First-principles data

With DFT (r2SCAN), we obtain for Y3IrZn3 (space group C2/m) an E above hull of 76 meV per atom, an E_coh of 3.93 eV per atom, a Fermi-level density of states of 0.77 per eV per atom, a bare Sommerfeld coefficient of 12.67 mJ/(mol K²), a density of 7.13 g/cc and a formation energy with SOC of -0.515 eV per atom.
Calculations on HfRh5Si (space group P4/mmm) with DFT (r2SCAN) yield an E above hull of 63 meV per atom, an E_coh of 6.16 eV per atom, a Fermi-level density of states of 0.64 per eV per atom, a bare Sommerfeld coefficient of 10.57 mJ/(mol K²), a density of 11.54 g/cc and a formation energy with SOC of -0.702 eV per atom.
With DFT (r2SCAN), we obtain for Sr3Cu2Al9 (space group Immm) an E above hull of 95 meV per atom, an E_coh of 3.47 eV per atom, a Fermi-level density of states of 0.36 per eV per atom, a bare Sommerfeld coefficient of 12.0 mJ/(mol K²) and a density of 3.61 g/cc.
With DFT (r2SCAN), we obtain for Fe2Pt2Cu (space group C2/m) an E above hull of 54 meV per atom, an E_coh of 5.14 eV per atom, a Fermi-level density of states of 0.47 per eV per atom, a bare Sommerfeld coefficient of 5.55 mJ/(mol K²), a density of 13.82 g/cc and a formation energy with SOC of -0.211 eV per atom.
With DFT (r2SCAN), we obtain for Nb3V3B4 (space group Amm2) an E above hull of 30 meV per atom, an E_coh of 6.56 eV per atom, a Fermi-level density of states of 0.33 per eV per atom, a bare Sommerfeld coefficient of 7.7 mJ/(mol K²) and a density of 6.98 g/cc.
Calculations on Ta3RhIr2 (space group P4/mmm) with DFT (r2SCAN) yield an E above hull of 28 meV per atom, an E_coh of 7.86 eV per atom, a Fermi-level density of states of 0.70 per eV per atom, a bare Sommerfeld coefficient of 9.90 mJ/(mol K²), a density of 18.09 g/cc and a formation energy with SOC of -0.606 eV per atom.
Calculations on AcPdGa (space group P-6m2) with DFT (r2SCAN) yield an E above hull of 0.0 meV per atom, an E_coh of 4.33 eV per atom, a Fermi-level density of states of 0.67 per eV per atom, a bare Sommerfeld coefficient of 4.77 mJ/(mol K²), a density of 8.93 g/cc and a formation energy with SOC of -0.843 eV per atom.
Calculations on Ta2Rh4Zn3 (space group C2/m) with DFT (r2SCAN) yield an E above hull of 61 meV per atom, an E_coh of 5.21 eV per atom, a Fermi-level density of states of 0.35 per eV per atom, a bare Sommerfeld coefficient of 7.38 mJ/(mol K²), a density of 12.36 g/cc and a formation energy with SOC of -0.536 eV per atom.
With DFT (r2SCAN), we obtain for Mn4Cu2Ga3 (space group P-6m2) an E above hull of 39 meV per atom, an E_coh of 3.41 eV per atom, a Fermi-level density of states of 0.44 per eV per atom, a bare Sommerfeld coefficient of 9.45 mJ/(mol K²) and a density of 7.34 g/cc.
With DFT (r2SCAN), we obtain for AgZn8 (space group C2/m) an E above hull of 10 meV per atom, an E_coh of 1.64 eV per atom, a Fermi-level density of states of 0.21 per eV per atom, a bare Sommerfeld coefficient of 4.41 mJ/(mol K²) and a density of 8.10 g/cc.
With DFT (r2SCAN), we obtain for Sr6PdPt2 (space group P-31m) an E above hull of 38 meV per atom, an E_coh of 3.51 eV per atom, a Fermi-level density of states of 0.47 per eV per atom, a bare Sommerfeld coefficient of 9.99 mJ/(mol K²), a density of 4.99 g/cc and a formation energy with SOC of -0.562 eV per atom.
With DFT (r2SCAN), we obtain for ScNiPtZn (space group F-43m) an E above hull of 76 meV per atom, an E_coh of 4.67 eV per atom, a Fermi-level density of states of 0.57 per eV per atom, a bare Sommerfeld coefficient of 5.36 mJ/(mol K²), a density of 10.26 g/cc and a formation energy with SOC of -0.697 eV per atom.